Task: estimate the DFT-r2SCAN result for Li5TaO5 (#12) (300 K).
Answer: median group velocity vg of the heat carriers in the most thermally resistive direction 2.4 km s⁻¹ and median lifetime of heat-carrying phonons along the direction of lowest thermal conductivity 8.7 ps

Task: estimate the r2SCAN+rVV10 result for UB2O6 (#15) (300 K).
Answer: median group velocity vg of the heat carriers in the direction of maximum thermal conductivity 3.6 km s⁻¹

Q: What does DFT-r2SCAN give for K3Cu2O4 (Cmcm) (at 300 K)?
A: The median group velocity vg of the heat carriers in the most thermally resistive direction is 2.1 km s⁻¹ and the median lifetime of heat-carrying phonons along the direction of lowest thermal conductivity is 4.4 ps.

Task: estimate the DFT-r2SCAN result for RbTlMgF4 (#107) (300 K).
Answer: median group velocity vg of the heat carriers in the direction of maximum thermal conductivity 1.6 km s⁻¹ and κ-weighted median phonon lifetime for transport along the most conductive direction 1.1 ps

Q: What does r2SCAN+rVV10 give for Cu2CrSe4 (#121) (300 K)?
A: The median group velocity vg of the heat carriers in the direction of maximum thermal conductivity is 1.4 km s⁻¹ and the κ-weighted median phonon lifetime for transport along the most conductive direction is 21 ps.

Task: estimate the r2SCAN+rVV10 result for PdS2 (C2/m) (at 600 K).
Answer: median group velocity vg of the heat carriers in the direction of maximum thermal conductivity 2.5 km s⁻¹ and κ-weighted median phonon lifetime for transport along the most conductive direction 5.2 ps

Q: What does r2SCAN+rVV10 give for TlSe-type TlInTe2 (300 K)?
A: The median group velocity vg of the heat carriers in the direction of maximum thermal conductivity is 1.1 km s⁻¹ and the κ-weighted median phonon lifetime for transport along the most conductive direction is 3.0 ps.

Q: What does DFT-r2SCAN give for CsH3P2O6 (#2) (300 K)?
A: The median group velocity vg of the heat carriers in the direction of maximum thermal conductivity is 1.3 km s⁻¹ and the κ-weighted median phonon lifetime for transport along the most conductive direction is 2.3 ps.

Task: estimate the DFT-r2SCAN result for LiP (#14) (300 K).
Answer: median group velocity vg of the heat carriers in the direction of maximum thermal conductivity 2.7 km s⁻¹ and κ-weighted median phonon lifetime for transport along the most conductive direction 2.5 ps

Q: What does r2SCAN+rVV10 give for CsMgBr3 (#194) (300 K)?
A: The median group velocity vg of the heat carriers in the most thermally resistive direction is 1.2 km s⁻¹ and the median lifetime of heat-carrying phonons along the direction of lowest thermal conductivity is 6.1 ps.

Task: estimate the r2SCAN+rVV10 result for Ga5P3Te3 (Pmm2) (at 600 K).
Answer: median group velocity vg of the heat carriers in the direction of maximum thermal conductivity 1.5 km s⁻¹ and κ-weighted median phonon lifetime for transport along the most conductive direction 11 ps

Task: estimate the DFT-r2SCAN result for BaGeSi3O9 (#188) (300 K).
Answer: median group velocity vg of the heat carriers in the direction of maximum thermal conductivity 2.2 km s⁻¹ and κ-weighted median phonon lifetime for transport along the most conductive direction 3.3 ps

Q: What does r2SCAN+rVV10 give for IrAsS4 (C2/m) (at 600 K)?
A: The median group velocity vg of the heat carriers in the direction of maximum thermal conductivity is 2.8 km s⁻¹ and the κ-weighted median phonon lifetime for transport along the most conductive direction is 7.8 ps.

Task: estimate the r2SCAN+rVV10 result for 2H-WS2 (#194) (600 K).
Answer: median group velocity vg of the heat carriers in the most thermally resistive direction 1.0 km s⁻¹ and median lifetime of heat-carrying phonons along the direction of lowest thermal conductivity 26 ps

Q: What does r2SCAN+U give for BaCo2(PO4)2 (#148) (600 K)?
A: The median group velocity vg of the heat carriers in the most thermally resistive direction is 1.9 km s⁻¹ and the median lifetime of heat-carrying phonons along the direction of lowest thermal conductivity is 4.8 ps.

Task: estimate the r2SCAN+U+rVV10 result for NiMn2O8 (#147) (300 K).
Answer: median group velocity vg of the heat carriers in the direction of maximum thermal conductivity 2.2 km s⁻¹ and κ-weighted median phonon lifetime for transport along the most conductive direction 6.2 ps

Q: What does DFT-r2SCAN give for Ca2GaGeN (#11) (300 K)?
A: The median group velocity vg of the heat carriers in the most thermally resistive direction is 2.0 km s⁻¹ and the median lifetime of heat-carrying phonons along the direction of lowest thermal conductivity is 20 ps.

Q: What does DFT-r2SCAN give for SrSiO3 (#33) (300 K)?
A: The median group velocity vg of the heat carriers in the most thermally resistive direction is 2.1 km s⁻¹ and the median lifetime of heat-carrying phonons along the direction of lowest thermal conductivity is 11 ps.

Q: What does r2SCAN+rVV10 give for InGeAsS (#156) (300 K)?
A: The median group velocity vg of the heat carriers in the most thermally resistive direction is 0.82 km s⁻¹ and the median lifetime of heat-carrying phonons along the direction of lowest thermal conductivity is 75 ps.

Task: estimate the r2SCAN+U+rVV10 result for Mn5CrO12 (#12) (600 K).
Answer: median group velocity vg of the heat carriers in the most thermally resistive direction 1.8 km s⁻¹ and median lifetime of heat-carrying phonons along the direction of lowest thermal conductivity 12 ps

Q: What does DFT-r2SCAN give for RuO2F (#52) (600 K)?
A: The median group velocity vg of the heat carriers in the most thermally resistive direction is 1.6 km s⁻¹ and the median lifetime of heat-carrying phonons along the direction of lowest thermal conductivity is 8.0 ps.

Task: estimate the r2SCAN+rVV10 result for MgGa2Se4 (#166) (300 K).
Answer: median group velocity vg of the heat carriers in the most thermally resistive direction 1.6 km s⁻¹ and median lifetime of heat-carrying phonons along the direction of lowest thermal conductivity 110 ps

Task: estimate the r2SCAN+rVV10 result for CeSe2Br2 (#12) (300 K).
Answer: median group velocity vg of the heat carriers in the direction of maximum thermal conductivity 1.1 km s⁻¹ and κ-weighted median phonon lifetime for transport along the most conductive direction 8.7 ps

Task: estimate the r2SCAN+rVV10 result for ordered PtSe1.5S0.5 (#164) (600 K).
Answer: median group velocity vg of the heat carriers in the direction of maximum thermal conductivity 2.1 km s⁻¹ and κ-weighted median phonon lifetime for transport along the most conductive direction 19 ps